DFT results

MgY₃C [No. 221] | DFT (PBEsol) | volume of the conventional unit cell 119.9 Å³ | number of atoms in the cell 5 | volume per atom 23.97 Å³
NaLiTaNbO₆ [No. 146] | DFT (PBEsol) | volume of the conventional unit cell (hexagonal axes) 339.3 Å³ | number of formula units Z 3
layered perovskite BaLa₂In₂O₇ | HSE06 hybrid DFT | unit-cell volume 730.1 Å³ | number of atoms in the cell 48
NiTi2N3 [C2/m] | r2SCAN meta-GGA | unit cell volume (24 atoms) 257.3 Å³ | volume per atom 10.72 Å³
CdSn3TeSe3 [Amm2] | r2SCAN meta-GGA | unit-cell volume 442.4 Å³ | number of atoms in the cell 16
LiNi₃Si [No. 63] | r2SCAN meta-GGA | volume of the conventional unit cell 206.0 Å³ | number of formula units Z 4 | volume per atom 10.30 Å³
Hg2Zn2S3Se [P3m1] | r2SCAN meta-GGA | cell volume V 187.3 Å³ | number of formula units Z 1 | volume per atom 23.41 Å³
FrLiHgSe2 [I-4m2] | PET-MAD-S 1.6 (machine-learned potential) | unit cell volume (Z = 2) 302.9 Å³ | volume per atom 30.29 Å³
Ba₂MgAsP [No. 36] | r2SCAN meta-GGA | unit cell volume 632.8 Å³ | number of formula units Z 4
CrB-type YGe [Cmcm] | PET-OMAD-S (machine-learned potential) | unit cell volume (8 atoms) 176.3 Å³
V₁₁As₁₂ [No. 148] | r2SCAN meta-GGA | conventional cell volume (hexagonal axes, 69 atoms) 1152 Å³
MoTaW₄ [No. 65] | r2SCAN meta-GGA | unit cell volume 193.7 Å³ | number of atoms in the cell 12 | volume per atom 16.14 Å³